First-principles data

At the r2SCAN level, stannite-type Cu2FeGeSe4 shows a hole effective mass in the ab plane of 1.3 m_e and a hole effective mass along the c axis of 1.1 m_e.

At the r2SCAN level, ScTi2Co in P21/m shows a density of states within about 0.4 eV of the Fermi energy of 1.200 states/eV per atom.